Calculated properties

When orthorhombic BaGa2Pd2 (Fddd) is calculated with PBEsol, the heat of formation is -0.7 eV/atom. We ran r²SCAN+rVV10 on the 121Sb Mössbauer effect in monoclinic HfSbSe4 (C2/m) and found that its Sb Mössbauer shift δ (w.r.t. InSb) is -3.38 mm/s, its quadrupole coupling eQV_zz at the Sb site is -1.95 mm/s, its V_zz(Sb) is 4.46 ×10²¹ V/m² and its η_Q(Sb) is 0.20.